Si₇C (space group #6) by GFN1-xTB (tight binding) -> conventional cell volume (Z = 1) 151.4 Å³
Co2LiSn (space group Fm-3m) by PBEsol -> conventional cell volume (16 atoms) 200.5 Å³
Ru₇Pt (space group #42) by GFN1-xTB (tight binding) -> conventional cell volume 464.3 Å³, number of atoms in the cell 32, volume per atom 14.51 Å³
CuBe2BTe4 (space group I-4) by r2SCAN -> conventional cell volume 355.4 Å³, number of atoms in the cell 16
MgSe (space group #160) by PBEsol -> conventional cell volume (hexagonal axes, Z = 12) 627.8 Å³, volume per atom 26.16 Å³
NiTa2O6 (space group P42/mnm) by r2SCAN+U+rVV10 -> conventional cell volume (Z = 2) 202.3 Å³
Cs₃Pb₂F₇ (space group #36) by r2SCAN -> conventional cell volume 1133 Å³, number of formula units Z 4
ordered In₀.₂₅Ga₀.₇₅Sb (space group #5) by r2SCAN+rVV10 -> conventional cell volume 1912 Å³, number of atoms in the cell 64
ordered CdSe₀.₅Te₀.₅ (space group #156) by bond-order (force field) -> conventional cell volume (4 atoms) 122.7 Å³
Pb₂HfTiO₆ (space group #44) by SevenNet-0 (machine-learned potential) -> conventional cell volume (20 atoms) 273.9 Å³
Ga₂Al₃P₂As₃ (space group #44) by revPBE+D3(BJ) -> conventional cell volume (20 atoms) 426.8 Å³, volume per atom 21.34 Å³
zinc-blende SnGe by GFN1-xTB (tight binding) -> conventional cell volume 226.2 Å³, number of formula units Z 4
CaPdAu₄ (space group #38) by r2SCAN -> conventional cell volume 240.9 Å³, number of formula units Z 2
CaZnSnN2 (space group Pnma) by r2SCAN -> conventional cell volume (Z = 8) 600.0 Å³, volume per atom 15.00 Å³
TlRhMo₂O₈ (space group #164) by r2SCAN -> conventional cell volume (12 atoms) 206.9 Å³
In₄N₂PAs (space group #38) by r2SCAN -> conventional cell volume (Z = 4) 665.8 Å³
KLiWO4 (space group I-4) by PBEsol -> conventional cell volume 239.1 Å³, number of atoms in the cell 14, volume per atom 17.08 Å³
NaSr₃NbO₆ (space group #167) by r2SCAN -> conventional cell volume (hexagonal axes, 66 atoms) 959.0 Å³
Sr₂HfO₄ (space group #55) by PBE -> conventional cell volume 212.1 Å³, number of atoms in the cell 14
VRh₂Pt₈ (space group #12) by r2SCAN -> conventional cell volume (22 atoms) 325.8 Å³
LiZnIn₃P₄ (space group #115) by r2SCAN -> conventional cell volume 200.9 Å³, number of formula units Z 1
Ti5Cu (space group P4/mmm) by MACE-MPA-0 (machine-learned potential) -> conventional cell volume (Z = 1) 98.18 Å³
Ba₂AuN (space group #166) by r2SCAN+rVV10 -> conventional cell volume (hexagonal axes, Z = 3) 330.5 Å³
Sn₂N₂S (space group #194) by PBEsol -> conventional cell volume (Z = 2) 149.0 Å³